r²SCAN+rVV10 gives La<sub>3</sub>GaBr<sub>3</sub> (Pm-3m) a per-atom electron population of the occupied La(5d) states of 2.0, a centroid of the occupied La 5d PDOS (E<sub>F</sub> = 0) of -2.73 eV, a per-atom electron population of the occupied La(4f) states of 0.1, a centroid of the occupied La 4f PDOS (E<sub>F</sub> = 0) of -2.61 eV, a per-atom electron population of the occupied Ga(4s) states of 1.2 and a centroid of the occupied Ga 4s PDOS (E<sub>F</sub> = 0) of -5.84 eV.

Boltzmann equation in r²SCAN+rVV10 predicts that anti-Ruddlesden–Popper Ca4As2O (I4/mmm) has a mean relative phonon linewidth at 300 K (dispersion-corrected r2SCAN) of 8.1 %.

PET-OMat-S (machine-learned potential) gives TiMo4Ge3 (I4/mmm) (on the lattice of TiRu4Ge3) a G<sub>VRH</sub> of 72.85 GPa, a Hill Young's modulus E<sub>H</sub> of 200.1 GPa, an elastic tensor component C<sub>11</sub> of 407.8 GPa, an elastic tensor component C<sub>12</sub> of 136.5 GPa, an elastic tensor component C<sub>13</sub> of 243.6 GPa and an elastic tensor component C<sub>33</sub> of 306.4 GPa.

HSEsol predicts that the (110) surface of Co3Pt5 (P4/mmm) (7.6 Å film) (remark: doubtful: the cells may be in different spin or electronic states, so their differences needn't come from the stated change) has a density of states within about 0.2 eV of the Fermi energy of 0.299 states/eV per atom, a spin polarisation near the Fermi level of -10.61 % and a largest local magnetic moment (spin contribution) of 2.540 Bohr magnetons.

r2SCAN meta-GGA gives the (101) surface of ScZrCo<sub>2</sub>Al (Imm2) (outermost layer Al, subsurface Zr) a WF of 4.15 eV.

HSE06 + SOC predicts that mobile electrons in MgPdF<sub>6</sub> (P-31c) has a thermopower at 900 K for a doping level of 1e+18 cm⁻³ of -866 uV/K, a thermopower at 900 K for a doping level of 1e+19 cm⁻³ of -668 uV/K, a thermopower at 900 K for a doping level of 1e+20 cm⁻³ of -469 uV/K and a thermopower at 900 K for a doping level of 1e+21 cm⁻³ of -272 uV/K.

r2SCAN meta-GGA gives the (010) surface of PdAuF<sub>4</sub> (C2/c) (outermost layer a half-occupied layer of Au, subsurface 2 F) a site-projected magnetic moment of the outermost Pd atoms of 0.61 Bohr magnetons.

DFT (PBEsol) predicts that RbIrSe2 (P-3m1) has an elastic tensor component C<sub>13</sub> of 34.65 GPa, an elastic tensor component C<sub>33</sub> of 90.58 GPa, an elastic tensor component C<sub>44</sub> of 27.97 GPa, a VRH Poisson's ratio of 0.272, a longitudinal wave velocity of the polycrystalline aggregate of 3.794 km s⁻¹ and a polycrystalline transverse sound velocity of 2.123 km s⁻¹.

r²SCAN with HSE06 band edges predicts that a Ho dopant on a Zn site (Ho<sub>Zn</sub>) in Zn<sub>2</sub>Si<sub>2</sub>AsP<sub>3</sub> (C2) has a number of unpaired electrons outside 4f shells in charge state +1 of 0.00 and a number of unpaired electrons outside 4f shells in charge state 0 of 1.

DFT (PBEsol) gives Cu2HfP2 (P-3m1) (at 8 GPa) a volume per atom of 14.1 Å^3/atom.

r²SCAN+rVV10 gives Cr<sub>4</sub>AgZnTe<sub>8</sub> (F-43m) a ΔE<sub>f</sub> of -0.42 eV atom⁻¹.

BEEF-vdW predicts that Cd<sub>4</sub>Hf<sub>3</sub>SnO<sub>12</sub> (P-1) has a calculated band gap of 2.31 eV.

r2SCAN meta-GGA gives CaPtBi (P6<sub>3</sub>mc) an avg. Im ε<sub>inter</sub> for λ from 800 to 2500 nm of 11.

r²SCAN + SOC predicts that LuBi<sub>2</sub>O<sub>4</sub>Cl (P4/mmm) has a Seebeck coefficient S<sub>a</sub> of the undoped material at 900 K of -518 uV/K and an intrinsic c-axis thermopower at 900 K of -761 uV/K.

r²SCAN+U gives CaMoO<sub>3</sub> (C2/c) a hole effective mass at 20° from the c axis of 2.9 m_0, a b-axis hole mass m<sub>h</sub>,b of 13 m_0 and an effective mass of holes at 20° to the bc-plane normal of 16 m_0.

SCAN+rVV10 gives CaSc<sub>2</sub>Au<sub>3</sub> (P4/mmm) (in the CaY<sub>2</sub>Au<sub>3</sub> lattice) a density of states within about 0.2 eV of the Fermi energy of 0.646 states/eV per atom.

r2SCAN meta-GGA predicts that Rb3NpO4(OH)2·3H2O (C2/c) has a bulk/shear modulus ratio of 2.47, a longitudinal sound velocity of 3.25 km s⁻¹, a sound velocity v<sub>T</sub> (shear mode) of 1.66 km s⁻¹, a Debye sound velocity v<sub>D</sub> of 1.86 km s⁻¹, a Debye temperature T<sub>D</sub> of 239 K and a lower limit of lattice thermal conductivity of 0.68 W/mK.

r2SCAN meta-GGA predicts that Mn<sub>2</sub>CrGa (P4/mmm) has a resistivity × MFP, worst axis of 16.6 ×10⁻¹⁶ Ω m² and a transport spin polarization of 27 %.

TM gives GdSiO (C2/m) a net spin moment of 0.00 Bohr magnetons per atom.

r²SCAN + SOC predicts that holes in HfSe3 (P21/m) (remark: The undoped crystal's own electrons and holes change the coefficient by 10 μV/K or more up to 10¹⁹ per cm³ at 600 K and up to 10²⁰ at 900 K, and the second set's often at heavier doping and lower temperature too. Those values, of which some even have their sign reversed, hang on the gap, and on giving electrons and holes the same relaxation time. r2SCAN usually makes a gap too narrow. HSE06 gives these bands a gap of 0.79 eV) has a maximum S²σ/τ at 300 K of 7.1 ×10¹⁰ W/(m K² s), a maximum S²σ/τ at 600 K of 16 ×10¹⁰ W/(m K² s) and a maximum S²σ/τ at 900 K of 29 ×10¹⁰ W/(m K² s).

r2SCAN meta-GGA gives Hf<sub>2</sub>GaSb<sub>3</sub> (P-4m2) a volume per atom of 22.1 Å^3/atom.

r²SCAN+rVV10 predicts that Y<sub>6</sub>Ge<sub>2</sub>BiSe<sub>3</sub> (C2/m) has an imaginary part of the interband dielectric function at 3 eV of 9.4 and an imaginary part of the interband dielectric function at 5 eV of 8.3.

r2SCAN meta-GGA gives Ba<sub>3</sub>B<sub>6</sub>O<sub>11</sub>(OH)<sub>2</sub> (Pc) (absolute temperature 300 K) a lattice thermal conductivity (k<sub>L</sub>) of 1.4 W/mK, an isotopically pure lattice thermal conductivity of 1.4 W/mK, a phonon thermal conductivity for a grain size of 100 nm of 1.2 W/mK, a phonon thermal diffusivity of 0.69 mm²/s, an isochoric volumetric heat capacity of 1.99 MJ/(m³ K) and a heat-capacity-weighted anharmonic linewidth-to-frequency ratio in percent of 3.0.

r²SCAN+U predicts that CaMg<sub>2</sub>VF<sub>8</sub> (Cmmm) has a bulk/shear modulus ratio of 2.50, a longitudinal sound velocity of 6.73 km s⁻¹, a sound velocity v<sub>T</sub> (shear mode) of 3.44 km s⁻¹, a Debye sound velocity v<sub>D</sub> of 3.85 km s⁻¹, a Debye temperature T<sub>D</sub> of 495 K and a lower limit of lattice thermal conductivity of 1.4 W/mK.